compound, space group, theory, result
Ba2AuTlO4, P4/mmm, DFT-PBEsol, volume of the conventional unit cell 155.3 Å³; number of formula units Z 1
Zr₂Y₂O₇, No. 227, r2SCAN+rVV10, volume of the conventional unit cell (88 atoms) 1147 Å³
PdSb₃, No. 204, SevenNet-0 (machine-learned potential), volume of the conventional unit cell (Z = 8) 864.8 Å³
Ga₃Ti₁₀As₃, No. 189, DFT (r2SCAN), volume of the conventional unit cell (16 atoms) 255.8 Å³
PuTl₃Br₈, No. 21, r2SCAN+rVV10, volume of the conventional unit cell 872.9 Å³; number of formula units Z 2
HfSH2, Pmn21, hybrid DFT (HSE06), volume of the conventional unit cell (Z = 2) 87.28 Å³
InCd₃Mg₈Te₁₂, No. 1, HSEsol, volume of the conventional unit cell (Z = 2) 1619 Å³
Y2Sc2Ge2N, I4/mmm, hybrid DFT (HSE06), volume of the conventional unit cell 278.7 Å³; number of formula units Z 2; volume per atom 19.91 Å³
C49 TiSi₂, No. 63, DFT-PBEsol, volume of the conventional unit cell (12 atoms) 167.8 Å³
ZnPd₃, No. 166, DFT (LDA), "volume of the conventional unit cell (hexagonal axes, 12 atoms) 166.5 Å³"
BeCd₇S₇Se, No. 160, DFT (r2SCAN), "volume of the conventional unit cell (hexagonal axes, 48 atoms) 1173 Å³"
Sr₂CsO₆I, No. 148, SevenNet-l3i5+D3(BJ) (machine-learned potential), "volume of the conventional unit cell (hexagonal axes, 30 atoms) 534.5 Å³"
Heusler Ni₂MnGe, -, PET-OMat-S (machine-learned potential), volume of the conventional unit cell 193.5 Å³; number of atoms in the cell 16
ZrPt₃O, No. 221, MACE-MPA-0 (machine-learned potential), volume of the conventional unit cell 79.89 Å³; number of formula units Z 1; volume per atom 15.98 Å³
Li₄TeSeO₈, No. 38, DFT-PBEsol, volume of the conventional unit cell 320.2 Å³; number of formula units Z 2
SnO₂, No. 154, DFT (r2SCAN), volume of the conventional unit cell 150.6 Å³; number of atoms in the cell 9